DFT results

According to HSE, the Y$_{\mathrm{Hf}}$-F$_{\mathrm{i}}$ associate in monoclinic hafnium dioxide (P2$_1$/c, no. 14) (remark: Y_Hf–F_i can rearrange into a lower defect; shallow levels aren't counted) has a q$_{min}$ (most negative stable charge) of -2 e.

According to HSE, the P$_{\mathrm{Ge}}$-P$_{\mathrm{Ge}}$ associate in zinc-blende Si$_{0.5}$Ge$_{0.5}$ (F$\bar{4}$3m, no. 216) (chemically ordered alloy) (remark: P_Ge–P_Ge(0) can rearrange into a lower defect; P_Ge–P_Ge can rearrange into a lower defect; shallow levels aren't counted) has a q$_{min}$ (most negative stable charge) of 0 e.

According to HSE, the Li$_{\mathrm{Ga}}$-Zn$_{\mathrm{Ga}}$ associate in α-gallium(III) nitride (remark: shallow levels aren't counted) has a q$_{min}$ (most negative stable charge) of -3 e.

At the HSE level, O on P's site next to a vacancy of In in zinc-blende InP (F-43m) (remark: O_P–v_In can rearrange into a lower defect; shallow levels aren't counted) shows a q$_{min}$ (most negative stable charge) of -2 e.